MgZnO2 [Pmn21] by MACE-MPA-0 (machine-learned potential) => volume of the unit cell 98.05 Å³, number of formula units Z 2
NiO2 (nickel(IV) oxide) [Pnnm] by r²SCAN => unit cell volume (18 atoms) 165.8 Å³, volume per atom 9.210 Å³
CaNi7O12 [Im-3] by r2SCAN+U => unit cell volume (Z = 2) 367.2 Å³
polar orthorhombic hafnium(IV) oxide [Pca21] by PET-MAD-S 1.6 (machine-learned potential) => cell volume 133.7 Å³, number of atoms in the cell 12
NpS [Pm-3m] by MACE-MPA-0 (machine-learned potential) => volume of the conventional unit cell 39.12 Å³, number of formula units Z 1, volume per atom 19.56 Å³
Er2Ir3Si5 [Ibam] by PBE => cell volume 662.4 Å³, number of atoms in the cell 40, volume per atom 16.56 Å³
Zn2SnGeO6 [R3] by rigid-ion Morse (force field) => cell volume (hexagonal axes) 313.4 Å³, number of formula units Z 3, volume per atom 10.45 Å³
IrP2 (iridium diphosphide) [P21/c] by r²SCAN => volume of the conventional unit cell (Z = 4) 183.2 Å³, volume per atom 15.27 Å³
K2HgSnTe4 [I-42m] by r2SCAN+rVV10 => unit cell volume 540.0 Å³, number of atoms in the cell 16
RbBiO2 [C2/c] by r2SCAN+U => unit cell volume 341.9 Å³, number of formula units Z 4
Pb4SnS3Se2 [Imm2] by SevenNet-l3i5 (machine-learned potential) => conventional cell volume 556.8 Å³, number of formula units Z 2
AuSn2 [Pbca] by PBE => unit cell volume (Z = 8) 611.1 Å³
Cs2MgPbTe4 [I-42m] by HSE06 => volume of the unit cell (Z = 2) 656.8 Å³, volume per atom 41.05 Å³
MnMoGa2 [P21/m] by MACE-MPA-0 (machine-learned potential) => unit cell volume (Z = 2) 116.0 Å³
CaSSe4 [Cmcm] by PBEsol => cell volume V (24 atoms) 680.5 Å³, volume per atom 28.35 Å³
CsHg4As3 [P4/mmm] by PBEsol (remark: doubtful: it relaxed to a cell whose proportions differ from the given one's by over 8%) => volume of the conventional unit cell 201.0 Å³, number of atoms in the cell 8
Rb4V2O7 [C2/m] by r2SCAN+U => unit cell volume 500.2 Å³, number of atoms in the cell 26
Mn7Si2O18 [P42/mnm] by r2SCAN+U => cell volume (54 atoms) 481.1 Å³
CsAuTe [Pmma] by r2SCAN+rVV10 => cell volume V 234.3 Å³, number of atoms in the cell 6
Tl4Ga4SSe7 [P3m1] by r2SCAN+D3(BJ) => unit-cell volume 434.4 Å³, number of atoms in the cell 16
TiWO4 [Pc] by PBEsol => cell volume V (Z = 2) 119.4 Å³, volume per atom 9.947 Å³
Y3NbO7 [C2221] by HSE06 => unit-cell volume 582.6 Å³, number of formula units Z 4
Ge3Si3N8 [R-3m] by PBE => unit cell volume (hexagonal axes) 393.5 Å³, number of atoms in the cell 42, volume per atom 9.369 Å³
Fe3O4 (triiron tetraoxide) [C2/m] by r2SCAN+U => volume of the conventional unit cell (56 atoms) 613.2 Å³, volume per atom 10.95 Å³